Simulation summary

formula  symmetry  system  functional  remark  result
MgGa4O7  C2/c  holes  HSE06 + spin-orbit coupling  -  600 K Seebeck coefficient when doped to 1e+18 carriers per cubic centimeter 752 μV K⁻¹; 600 K Seebeck coefficient when doped to 1e+19 carriers per cubic centimeter 554 μV K⁻¹; 600 K Seebeck coefficient when doped to 1e+20 carriers per cubic centimeter 357 μV K⁻¹; 600 K Seebeck coefficient when doped to 1e+21 carriers per cubic centimeter 174 μV K⁻¹
LaBaON  Pca21  -  r²SCAN  without LO-TO splitting  highest phonon wavenumber at q = 0 (without LO–TO splitting) 510 cm⁻¹
InY3O  P4/nmm  -  r²SCAN  -  mean Bader atomic volume of yttrium 19.1 Å³; mean Bader atomic volume of indium 43.0 Å³; mean Bader atomic volume of oxygen 13.6 Å³
Ga7Ag5Y  Imm2  -  r²SCAN  -  enthalpy of formation -0.12 eV per atom